Compound	Space group	Theory	Result
HfTiIr6	Fm-3m	DFT-r2SCAN	volume of the conventional unit cell 473.9 Å³; number of formula units Z 4
HfN$_3$TaTi	Imm2	DFT-PBE	volume of the conventional unit cell 129.1 Å³; number of formula units Z 2
cubic BAs	F-43m	CHGNet 0.3.0 (machine-learned potential)	volume of the conventional unit cell 113.8 Å³; number of atoms in the cell 8
Pt3Au2Cu4	C2/m	DFT-r2SCAN	volume of the conventional unit cell 255.2 Å³; number of formula units Z 2; volume per atom 14.18 Å³
As$_6$BaCa$_3$Sr$_2$	R32	DFT (LDA)	volume of the conventional unit cell (hexagonal axes) 995.8 Å³; number of formula units Z 3
KPS	P2$_1$/m	optPBE-vdW	volume of the conventional unit cell (6 atoms) 167.2 Å³
HgBr$_2$ (mercury dibromide)	Cmc2$_1$	r2SCAN+rVV10	volume of the conventional unit cell 378.2 Å³; number of formula units Z 4
H$_4$Pr$_2$Se	R$\bar{3}$m	DFT-PBEsol	volume of the conventional unit cell (hexagonal axes, Z = 3) 279.3 Å³; volume per atom 13.30 Å³
Sc4GeS3	Cmmm	DFT-r2SCAN	volume of the conventional unit cell (Z = 2) 297.1 Å³
AlInO$_7$Zn$_4$	P6$_3$/mmc	DFT-PBEsol	volume of the conventional unit cell 300.3 Å³; number of atoms in the cell 26
BaLa2ZnO5	I4/mcm	DFT-r2SCAN	volume of the conventional unit cell (Z = 4) 552.6 Å³; volume per atom 15.35 Å³
Fe$_4$Ni$_3$Pt	I4/mmm	DFT-PBEsol	volume of the conventional unit cell (16 atoms) 184.4 Å³; volume per atom 11.53 Å³